Simulation summary

Mg6Bi3Sb (space group R-3) by r²SCAN => theoretical density 4.78 g/cm³, energy relative to the most stable decomposition products 40 meV atom⁻¹, atomisation energy per atom 2.29 eV atom⁻¹
monoclinic Ba6PdS5 (space group C2/m, monoclinic) by HSE => computed bandgap 2.11 eV
triclinic C20H20S2 (space group P-1, triclinic), at 2 GPa by SCC-DFTB+LJ (tight binding) (remark: doubtful) => hole effective mass (harmonic mean over directions) 6.750 m_e
tetragonal ordered Cd0.2Zn0.8O (space group I-4m2, tetragonal) by r²SCAN + spin-orbit coupling (remark: The undoped crystal's own electrons and holes change the coefficient by 10 μV/K or more up to 10¹⁸ per cm³ at 600 K and up to 10¹⁹ at 900 K, and the second set's often at heavier doping and lower temperature too. Those values, of which some even have their sign reversed, hang on the gap, and on giving electrons and holes the same relaxation time. r2SCAN usually makes a gap too narrow. HSE06 gives these bands a gap of 1.88 eV) => intrinsic carrier concentration n_i at T = 600 K 5.2e+16 cm^-3, intrinsic carrier concentration n_i at T = 900 K 1e+18 cm^-3
CaMgAgAlS4 (space group I-4) by PET-OMAD-S+D3(BJ) (machine-learned potential) => volume per atom 22.5 Å³/atom
tetragonal SrGa2Bi (space group P4/mmm, tetragonal) by GGA-PBEsol => lowest zone-center optical phonon frequency (negative if imaginary) -25.73 cm^-1
monoclinic NbCoP (space group P21/m, monoclinic) by r²SCAN => electron occupation of the 4d subshell per niobium atom 4.5, Nb 4d-band center vs. E_F (occupied states) -3.47 eV, electron occupation of the 3d subshell per cobalt atom 7.9, Co 3d-band center vs. E_F (occupied states) -2.33 eV, electron occupation of the 3p subshell per phosphorus atom 3.6, P 3p-band center vs. E_F (occupied states) -5.73 eV
tetragonal MnAuAl2 (space group P4/mmm, tetragonal) by r²SCAN => N(E_F) including spin-orbit coupling 0.31 per eV per atom
monoclinic InAl3As2SbP (space group Pm, monoclinic) by PET-MAD-S 1.6 (machine-learned potential) => Debye temperature derived from elastic moduli 318.4 K
amorphous In7Se69Te24 by r²SCAN with HSE06's shift (remark: a learned potential made the glass) => refractive index at 1550 nm 3.464
tetragonal ZnInGaTe4 (space group I-4, tetragonal), holes by r²SCAN + spin-orbit coupling => Seebeck coefficient at 600 K and a carrier concentration of 1e+18 cm⁻³ 563 μV K⁻¹, Seebeck coefficient at 600 K and a carrier concentration of 1e+19 cm⁻³ 370 μV K⁻¹, Seebeck coefficient at 600 K and a carrier concentration of 1e+20 cm⁻³ 199 μV K⁻¹, Seebeck coefficient at 600 K and a carrier concentration of 1e+21 cm⁻³ 73 μV K⁻¹
tetragonal Cu8Ge (space group I4/mmm, tetragonal) by r²SCAN, at 300 K with vibrations => r2SCAN volume at 300 K including vibrational effects 12.03 Å³/atom